Calculated properties

Compound  Symmetry  Case  Theory  Band gap Eg used in the calculation (HSE06 including spin–orbit interaction, overlap counted as negative) [eV]
Nb₂TiSbTe₆  Fmm2  temperature: 600, bands: hse06, doping: 21  r2SCAN's bands fitted to HSE06's (with spin-orbit coupling)  0.83